compound	space group	functional	remark	result
BaZn2SnBi	P4/nmm	r2SCAN+rVV10	-	mean Bader basin volume (Ba) 28.1 Å³; mean Bader basin volume (Zn) 19.6 Å³; mean Bader basin volume (Sn) 31.8 Å³; mean Bader basin volume (Bi) 33.6 Å³
strontium copper nitride Sr6Cu3N5	P42mc, #105	r²SCAN	-	elastic constant (C11) 130 GPa; elastic constant (C12) 34.5 GPa; elastic constant (C13) 44.9 GPa; elastic constant (C33) 98.6 GPa; elastic constant (C44) 27.9 GPa; elastic constant (C66) 22.0 GPa
Cmcm ScGe2(001) on P4/mmm K2PdCl4(111)	-	r2SCAN+rVV10 with HSE06 band edges	this method failed a lab check: a barrier's change between two metals on one substrate	electron barrier 1.60 eV; hole barrier 1.45 eV
Sr4O3F2	C2/m, #12	HSE	-	electronic permittivity 2.69; refractive index 1.64; birefringence 0.073; reflectance below the gap 0.059; electronic polarisability 14.6 Å³ per formula unit
Sr4CrTa3O12	Im-3m	HSE	-	theoretical band gap 0.00 eV
strontium nickel zinc germanide Sr2Ni3ZnGe4	P-4m2, #115	r²SCAN	-	field gradient Vzz (Sr) 2.34 ×10²¹ V/m²; field gradient's asymmetry (Sr) 0.62; quadrupole coupling size (Sr) 17.2 MHz; highest NQR line (Sr) 2.78 MHz; field gradient Vzz (Zn) -0.31 ×10²¹ V/m²; field gradient's asymmetry (Zn) 0.00
CrRb2I2Cl2	Cmce, #64	r2SCAN+U+rVV10	-	energy above hull 0.0 meV/atom; density 3.89 g/cm³; formation energy with spin-orbit coupling -1.592 eV/atom
rubidium calcium cerium sulfide Rb3CaCe3S8	R-3m, #166	r2SCAN+rVV10	-	theoretical whole band gap of the insulating spin 1.84 eV